Computed values

[r²SCAN+rVV10] monoclinic La6SiTe5 (C2/m): ΔE_hull = 0.0 meV atom⁻¹, E_coh = 5.29 eV/atom, DOS(EF) = 0.52 per eV per atom, unrenormalised electronic heat capacity coefficient = 14.8 mJ/(mol K²), density = 6.23 g cm⁻³, ΔEf with SOC = -1.724 eV/atom
[r²SCAN+rVV10] trigonal Th2PI2 (P-3m1): ΔE_hull = 0.0 meV atom⁻¹, E_coh = 5.36 eV/atom, DOS(EF) = 0.51 per eV per atom, unrenormalised electronic heat capacity coefficient = 6.05 mJ/(mol K²), density = 7.53 g cm⁻³, ΔEf with SOC = -1.514 eV/atom
[PBEsol+DMFT] cubic LuPd4In (F-43m): electronic specific heat coefficient Cel/T = 4.992 mJ/(mol K²)
[r²SCAN] monoclinic ZrV3Rh6 (P2_1/m): ΔE_hull = 44 meV atom⁻¹, E_coh = 5.75 eV/atom, DOS(EF) = 0.73 per eV per atom, unrenormalised electronic heat capacity coefficient = 17.2 mJ/(mol K²), density = 9.99 g cm⁻³
[r²SCAN] orthorhombic Ca3Mg2Ga (Cmmm): ΔE_hull = 49 meV atom⁻¹, E_coh = 2.30 eV/atom, DOS(EF) = 0.61 per eV per atom, unrenormalised electronic heat capacity coefficient = 8.64 mJ/(mol K²), density = 2.32 g cm⁻³
[r²SCAN] tetragonal Ta3RhPt2 (P4/mmm): ΔE_hull = 25 meV atom⁻¹, E_coh = 7.40 eV/atom, DOS(EF) = 0.63 per eV per atom, unrenormalised electronic heat capacity coefficient = 8.94 mJ/(mol K²), density = 17.98 g cm⁻³, ΔEf with SOC = -0.625 eV/atom
[r²SCAN] orthorhombic Mg3Zr13 (Amm2): ΔE_hull = 53 meV atom⁻¹, E_coh = 4.90 eV/atom, DOS(EF) = 0.86 per eV per atom, unrenormalised electronic heat capacity coefficient = 32.6 mJ/(mol K²), density = 5.64 g cm⁻³
[r²SCAN] tetragonal La2HfRh4As3 (P-4m2): ΔE_hull = 138 meV atom⁻¹, E_coh = 5.53 eV/atom, DOS(EF) = 0.56 per eV per atom, unrenormalised electronic heat capacity coefficient = 13.3 mJ/(mol K²), density = 9.50 g cm⁻³, ΔEf with SOC = -1.066 eV/atom